Simulation summary

YAg2GaS4 (P1, triclinic) | r2SCAN with HSE06 band edges | n-type Fermi-level limit below the conduction band edge: 0.88 eV
C9H8O4S (P-1) | r2SCAN+rVV10 with HSE06 band edges | n-type Fermi-level limit below the conduction band edge: 0.74 eV